Task: estimate the r²SCAN+U result for pyrochlore Dy$_{2}$V$_{2}$O$_{7}$ (remark: without LO-TO splitting).
Answer: top optical phonon 746 cm-1

Task: estimate the HSE result for Ba$_{3}$Ca$_{2}$Ge$_{2}$N$_{6}$ (C2/c, No. 15).
Answer: electronic permittivity 5.13, refractive index 2.26, birefringence 0.038, reflectance below the gap 0.150 and electronic polarisability 32.7 Å³ per formula unit